DFT results

Q: What does GGA-PBEsol give for scheelite-type BaMoO4 in I41/a, No. 88?
A: The cell volume (Z = 4) is 392.6 Å³.

Task: estimate the HSE06 hybrid DFT result for LaCoNiB2 in I-4m2.
Answer: conventional cell volume (10 atoms) 130.4 Å³ and volume per atom 13.04 Å³

Task: estimate the GGA-PBEsol result for Sr2PbO4 in Cmce.
Answer: volume of the unit cell (Z = 4) 449.4 Å³

Q: What does r2SCAN meta-GGA give for Sc3In2GaN6 in C2/m, No. 12?
A: The volume of the conventional unit cell is 275.5 Å³, the number of atoms in the cell is 24 and the volume per atom is 11.48 Å³.

Task: estimate the r2SCAN meta-GGA result for BeB10C4 in C2, No. 5.
Answer: unit-cell volume (Z = 2) 211.5 Å³ and volume per atom 7.050 Å³

Q: What does r2SCAN meta-GGA give for SrZnSn5 in R3m?
A: The volume of the conventional unit cell (hexagonal axes, Z = 3) is 665.3 Å³ and the volume per atom is 31.68 Å³.

Q: What does r2SCAN meta-GGA give for KNdW2O8 in C2/m, No. 12?
A: The volume of the conventional unit cell is 670.1 Å³ and the number of atoms in the cell is 48.

Q: What does r2SCAN meta-GGA give for In2Os2O7 in Fd-3m?
A: The unit-cell volume is 1020 Å³ and the number of atoms in the cell is 88.

Task: estimate the r2SCAN meta-GGA result for Y2Co2IrRh in C2/m (remark: not the ground state; doubtful).
Answer: unit cell volume 201.6 Å³ and number of formula units Z 2

Task: estimate the PBE+D3 result for Li2CdSiO4 in C2221.
Answer: unit cell volume (Z = 4) 380.1 Å³

Q: What does r2SCAN meta-GGA give for Sc2OsPb in P4/mmm, No. 123?
A: The cell volume (4 atoms) is 83.04 Å³.

Task: estimate the r2SCAN meta-GGA result for KTaN2 in I-42d, No. 122.
Answer: unit cell volume (Z = 4) 294.8 Å³